r2SCAN+rVV10 predicts that Ga3AsTe3 in Cm, #8 has a unit cell volume of 396.3 Å³ and a number of formula units Z of 2. optB88-vdW gives CsAuO in I4/mmm a cell volume (24 atoms) of 658.7 Å³ and a volume per atom of 27.45 Å³. DFT-PBEsol predicts that In2GaP2As in Cm, #8 has a cell volume V (Z = 2) of 292.3 Å³. DFT (r2SCAN) predicts that In2SnTe in I-42d, #122 has a unit cell volume (16 atoms) of 584.7 Å³ and a volume per atom of 36.55 Å³. r2SCAN+rVV10 gives SnGeAs4Te8 in C2/m, #12 a volume of the unit cell of 798.2 Å³, a number of formula units Z of 2 and a volume per atom of 28.51 Å³. DFT-PBE gives CdPbSeTe in Pmm2, #25 a volume of the conventional unit cell (4 atoms) of 153.9 Å³. AM05 predicts that demicheleite-(I) (BiSI) has a unit-cell volume (12 atoms) of 397.3 Å³ and a volume per atom of 33.11 Å³. r2SCAN+U predicts that BaV10O15 in Cmce, #64 has a unit-cell volume (104 atoms) of 1124 Å³. optB88-vdW gives PtNi3Al4 in P4/mmm a cell volume V (8 atoms) of 103.8 Å³. DFT-PBEsol gives Ti2VNi3 in R-3m, #166 a unit cell volume (hexagonal axes) of 227.6 Å³ and a number of atoms in the cell of 18. DFT (r2SCAN) predicts that ordered SrMgZn0.5Hg1.5Si2 in Pm, #6 has a volume of the conventional unit cell (12 atoms) of 264.6 Å³. r2SCAN+rVV10 gives BeCN2 in I-4m2 a cell volume V (8 atoms) of 74.95 Å³. DFT-PBEsol predicts that ordered Mg0.5Zn0.5SiN2 in I-4, #82 (remark: doubtful: it relaxed to a cell whose proportions differ from the given one's by over 8%) has a unit-cell volume (16 atoms) of 166.7 Å³. DFT (r2SCAN) predicts that Ca3ZnAl3Ge2 in P-62m, #189 has a unit cell volume of 187.2 Å³ and a number of atoms in the cell of 9. DFT-PBEsol gives SrMgF4 in P4/mmm a conventional cell volume (6 atoms) of 77.69 Å³. r2SCAN+rVV10 predicts that Pr2OCl3 in C2/m has a cell volume (24 atoms) of 588.0 Å³. DFT (r2SCAN) predicts that Ca3YRu4Ge2Si2 in P4mm, #99 has a cell volume of 240.6 Å³ and a number of atoms in the cell of 12. PET-OMat-S (machine-learned potential) predicts that L10 NiMn has a conventional cell volume of 24.71 Å³ and a number of formula units Z of 1. MACE-MPA-0+D3(BJ) (machine-learned potential) predicts that InTe in P63/mmc has a unit-cell volume (8 atoms) of 282.4 Å³ and a volume per atom of 35.30 Å³. PET-OMat-S (machine-learned potential) predicts that PbSnMgSe3 in C2, #5 has a unit-cell volume (12 atoms) of 317.9 Å³. DFT (r2SCAN) predicts that Ti4N in Cmce has a conventional cell volume (20 atoms) of 294.2 Å³. MACE-MPA-0 (machine-learned potential) predicts that Cd2Be3Se5 in I-4m2, #119 has a cell volume of 437.3 Å³ and a number of formula units Z of 2. HISS gives Ga2BAs3 in Imm2, #44 a unit cell volume (12 atoms) of 228.9 Å³. DFT-PBE predicts that NiFe2O2F4 in C2/m has a cell volume V (Z = 2) of 202.1 Å³.